Computed values

NbCu$_{2}$ (P6/mmm, #191) was studied in BLYP, where its conventional cell volume equals 42.69 Å³ and its number of formula units Z equals 1.
Y3AlC (Pm-3m) was studied in PBEsol, where its conventional cell volume equals 113.2 Å³ and its number of formula units Z equals 1.
cubic spinel ZnIn$_{2}$O$_{4}$ was studied in HSEsol, where its conventional cell volume equals 692.2 Å³ and its number of atoms in the cell equals 56.
Within MACE-MPA-0 (machine-learned potential), GeSiO4 (C2) is found to have a conventional cell volume of 395.8 Å³ and a number of formula units Z of 4.